{"compound": "monoclinic BaMn₂Ru₄O₁₁", "space_group": "Cc", "method": "r2SCAN+U", "density [g/cm³]": 6.55, "energy above competing phases [meV/atom]": 27}
{"compound": "tetragonal LiAg₃Pb₄Te₄F₄", "space_group": "I-42m", "method": "HSE", "density [g/cm³]": 8.023, "mean distance to the nearest neighbour [Å]": 2.707, "lattice constant a [Å]": 6.056, "lattice constant c [Å]": 19.71, "mean distance from Ag to its 8 nearest neighbours [Å]": 2.956, "mean distance from Li to its 8 nearest neighbours [Å]": 2.931}
{"compound": "inverse spinel dizinc stannate", "space_group": "P4₁22", "method": "r²SCAN", "density [g/cm³]": 6.42, "energy above competing phases [meV/atom]": 8, "cohesive energy [eV/atom]": 4.24, "measured": "Zn2SnO4 (spinel, Fd-3m): density = 6.393 g/cm³ (X-ray density)"}
{"compound": "triclinic Mg₂Fe₃GeSi₂N₈", "space_group": "P1", "method": "r²SCAN", "density [g/cm³]": 4.29, "energy above competing phases [meV/atom]": 65, "cohesive energy [eV/atom]": 5.01, "states at Fermi level [per eV per atom]": 0.37}
{"compound": "h-indium manganite", "space_group": "P6₃cm", "method": "r2SCAN+U", "density [g/cm³]": 6.25, "energy above competing phases [meV/atom]": 0}
{"compound": "amorphous Si63Al37 oxynitride with 19% N", "method": "r2SCAN+rVV10", "remark": "a learned potential made the glass", "density [g/cm³]": 2.67}
{"compound": "orthorhombic Rb₃K₃Te₂F₂", "space_group": "Fmmm", "method": "r²SCAN", "density [g/cm³]": 3.519, "mean distance to the nearest neighbour [Å]": 2.904, "lattice constant a [Å]": 10.69, "lattice constant b [Å]": 10.80, "lattice constant c [Å]": 10.91, "mean distance from Rb to its 2 nearest neighbours [Å]": 2.744}
{"compound": "cubic Mg₂LuAg", "space_group": "F-43m", "method": "r²SCAN", "density [g/cm³]": 6.465, "mean distance to the nearest neighbour [Å]": 3.024, "lattice constant a [Å]": 6.983, "mean distance from the Lu site to its 8 nearest neighbours [Å]": 3.024}
{"compound": "tetragonal CuCd₂GaS₄", "space_group": "I-42m", "method": "r²SCAN", "density [g/cm³]": 4.64, "energy above competing phases [meV/atom]": 26, "cohesive energy [eV/atom]": 3.31}
{"compound": "trigonal AgScP₂Se₆", "space_group": "P-31c", "method": "r2SCAN+D4", "density [g/cm³]": 4.67, "energy above competing phases [meV/atom]": -55}
{"compound": "tetragonal ZrGeTe", "space_group": "P4/nmm", "method": "r2SCAN+rVV10", "density [g/cm³]": 7.07, "energy above competing phases [meV/atom]": -59, "cohesive energy [eV/atom]": 5.10, "states at Fermi level [per eV per atom]": 0.18, "measured": "density = 7.66 g/cm³ (tetragonal, X-ray density)"}
{"compound": "Hf₁₅.₄Ta₁₅.₄O₆₉.₂ glass", "method": "r2SCAN+rVV10", "remark": "a learned potential made the glass", "density [g/cm³]": 8.710, "Young's modulus [GPa]": 128.861, "mean coordination of the cations": 6.271, "mean bond length [Å]": 2.052, "formation energy [eV/atom]": -3.357}
{"compound": "amorphous Ge47Te36Se17", "method": "r2SCAN+rVV10", "remark": "a learned potential made the glass", "density [g/cm³]": 5.24}
{"compound": "Cd2Sn2Sb3N", "space_group": "C2", "method": "r2SCAN+rVV10", "density [g/cm³]": 6.17, "energy above competing phases [meV/atom]": 130, "cohesive energy [eV/atom]": 2.77, "states at Fermi level [per eV per atom]": 0.01}
{"compound": "orthorhombic V₅B₆", "space_group": "Cmmm", "method": "GGA-PBEsol", "density [g/cm³]": 5.66, "energy above competing phases [meV/atom]": 5, "states at Fermi level [per eV per atom]": 0.36}
{"compound": "TiTa3N6", "space_group": "C2/m", "method": "r²SCAN", "density [g/cm³]": 9.27, "energy above competing phases [meV/atom]": 36, "cohesive energy [eV/atom]": 7.10, "states at Fermi level [per eV per atom]": 0.07}
{"compound": "Si₂₃.₈Y₁₅.₂O₄₂.₁N₁₈.₉ glass", "method": "r2SCAN+rVV10", "remark": "a learned potential made the glass", "density [g/cm³]": 3.78}
{"compound": "tetragonal Tl₄Zn₃F₁₀", "space_group": "I4/mmm", "method": "r²SCAN", "remark": "elastically unstable", "density [g/cm³]": 7.76}
{"compound": "tetragonal Ba₄LaO₄", "space_group": "I4/m", "method": "r²SCAN", "density [g/cm³]": 5.96, "energy above competing phases [meV/atom]": 138, "cohesive energy [eV/atom]": 5.04, "states at Fermi level [per eV per atom]": 0.39}
{"compound": "tetragonal Tc₈Co", "space_group": "I4/mmm", "method": "r²SCAN", "density [g/cm³]": 11.20, "energy above competing phases [meV/atom]": 86, "cohesive energy [eV/atom]": 6.00, "states at Fermi level [per eV per atom]": 0.94}
{"compound": "hexagonal Fe₅Si₃", "space_group": "P6₃/mcm", "method": "r²SCAN", "density [g/cm³]": 6.63, "energy above competing phases [meV/atom]": 6, "cohesive energy [eV/atom]": 4.91, "states at Fermi level [per eV per atom]": 0.58, "measured": "density = 6.55 g/cm³ (hexagonal)"}
{"compound": "amorphous Si62Al31Y7 oxynitride with 26% N", "method": "a learned potential", "density [g/cm³]": 2.869, "number density [atoms/nm³]": 79.137, "mean coordination of the cations": 4.241}
{"compound": "hexagonal Zr₂Fe₃Al", "space_group": "P6₃/mmc", "method": "r²SCAN", "density [g/cm³]": 6.83, "energy above competing phases [meV/atom]": -8, "cohesive energy [eV/atom]": 5.14, "states at Fermi level [per eV per atom]": 0.57}
{"compound": "Cs2CuSnTeSe3", "space_group": "Cm", "method": "HSE", "density [g/cm³]": 4.843, "mean distance to the nearest neighbour [Å]": 2.783, "lattice constant a [Å]": 7.227, "lattice constant b [Å]": 13.13, "lattice constant c [Å]": 6.880, "β of the conventional cell [°]": 121.4}
{"compound": "Rb2PbSe2", "space_group": "P21/c", "method": "r2SCAN+rVV10", "density [g/cm³]": 4.68, "energy above competing phases [meV/atom]": 14, "cohesive energy [eV/atom]": 3.08}
{"compound": "tetragonal Ti₂Fe₄GaAs", "space_group": "P4/mmm", "method": "r²SCAN", "density [g/cm³]": 8.15, "energy above competing phases [meV/atom]": 181, "cohesive energy [eV/atom]": 4.46}
{"compound": "Si₂₂.₃Sc₉Y₇.₈O₄₃.₃N₁₇.₇ glass", "method": "a learned potential", "density [g/cm³]": 3.491, "number density [atoms/nm³]": 78.937, "mean coordination of the cations": 4.925}
{"compound": "Si₂₀.₉Y₉.₄Sr₆.₇La₂.₄O₄₉.₇N₁₀.₉ glass", "method": "r2SCAN+rVV10", "remark": "a learned potential made the glass", "density [g/cm³]": 3.949, "Young's modulus [GPa]": 88.876, "mean coordination of the cations": 5.311, "mean bond length [Å]": 2.149, "formation energy [eV/atom]": -2.972}
{"compound": "InAlTe3", "space_group": "Cc", "method": "r2SCAN+rVV10", "density [g/cm³]": 5.13, "energy above competing phases [meV/atom]": -1, "cohesive energy [eV/atom]": 3.25}
{"compound": "Mn4Co8SnPb3", "space_group": "Pm-3m", "method": "GGA-PBEsol", "density [g/cm³]": 11.12, "mean distance to the nearest neighbour [Å]": 2.571, "lattice constant a [Å]": 5.980, "mean distance from Sn to its 8 nearest neighbours [Å]": 2.552, "mean distance from Pb to its 8 nearest neighbours [Å]": 2.602}
{"compound": "Ta₁₂.₁Si₉.₆Zr₇Y₃.₂O₆₈.₂ glass", "method": "r2SCAN+rVV10", "remark": "a learned potential made the glass", "density [g/cm³]": 5.496, "Young's modulus [GPa]": 81.1, "mean coordination of the cations": 5.34, "mean bond length [Å]": 1.972, "formation energy [eV/atom]": -3.20}
{"compound": "monoclinic YCu₂ScTe₄", "space_group": "P2/m", "method": "r2SCAN+rVV10", "density [g/cm³]": 5.96, "energy above competing phases [meV/atom]": 30, "cohesive energy [eV/atom]": 4.31}